Calculated properties

AgCr3O8 (space group C2/m) by spin-polarised G0W0@HSE06 -> height of the lowest empty d state above the conduction band bottom from one-shot GW on top of HSE06 0.00 eV